## Sn$_2$MgF$_6$ (space group P2$_1$/c), electrons in the conduction band
HSE06 + SOC results
thermoelectric power (TEP) at 600 K with doping of 1e+18 per cubic centimetre: -661 uV/K
thermoelectric power (TEP) at 600 K with doping of 1e+19 per cubic centimetre: -464 uV/K
thermoelectric power (TEP) at 600 K with doping of 1e+20 per cubic centimetre: -271 uV/K
thermoelectric power (TEP) at 600 K with doping of 1e+21 per cubic centimetre: -106 uV/K

## Rh$_9$NbTa$_2$ (space group P4/mmm)
DFT (r2SCAN) results
reflectance (λ = 450 nm): 63 %
reflectance (λ = 550 nm): 62 %
reflectance (λ = 633 nm): 63 %
reflectance (λ = 650 nm): 62 %